First-principles data

When rhombohedral InAg4Mg3 [R-3m] is calculated with DFT (PBEsol), the unit cell volume (hexagonal axes, 24 atoms) is 431.5 Å³. We ran DFT (PBEsol) on tetragonal ordered Hf0.75Zr0.25Se2 [P-4m2] and found that its unit-cell volume (12 atoms) is 277.2 Å³. We ran r2SCAN+rVV10 on tetragonal CaCs2H2Cl2 [P4/mmm] and found that its unit cell volume is 215.5 Å³, its number of atoms in the cell is 7 and its volume per atom is 30.78 Å³. We ran DFT (PBE) on orthorhombic ZnLi2Ge [Cmcm] and found that its cell volume V (Z = 4) is 271.4 Å³. We ran MS1 on tetragonal In4GeSb2Se [I-42m] and found that its volume of the conventional unit cell (16 atoms) is 520.7 Å³ and its volume per atom is 32.54 Å³. We ran SevenNet-0 (machine-learned potential) on CuYOS [R3m] and found that its conventional cell volume (hexagonal axes) is 201.9 Å³ and its number of atoms in the cell is 12. We ran r2SCAN+rVV10 on monoclinic Zr4SiTe5 [C2/m] and found that its volume of the conventional unit cell is 542.6 Å³, its number of atoms in the cell is 20 and its volume per atom is 27.13 Å³. When tetragonal Bi3Ba6N2 [I4/mmm] is calculated with r2SCAN+rVV10, the volume of the conventional unit cell (Z = 2) is 812.6 Å³.